We ran r²SCAN on Ca2Ag2Zn15 [R-3m] and found that its minimum Zn–Zn interatomic distance is 2.56 Å, its nearest-neighbour Ag–Zn distance is 2.72 Å and its nearest-neighbour Ca–Ag distance is 3.06 Å.
We ran r²SCAN on NiAlON [P4/nmm] and found that its nearest-neighbour Al–N distance is 1.84 Å, its nearest-neighbour Ni–N distance is 1.90 Å and its nearest-neighbour Al–O distance is 1.96 Å.
When LaSc2Pd [P4/mmm] is calculated with r²SCAN, the nearest-neighbour Sc–Pd distance is 2.86 Å and the minimum La–La interatomic distance is 3.41 Å.
We ran r2SCAN+rVV10 on Y8PtS3 [P6_3mc] and found that its nearest-neighbour Y–S distance is 2.73 Å and its nearest-neighbour Y–Pt distance is 2.74 Å.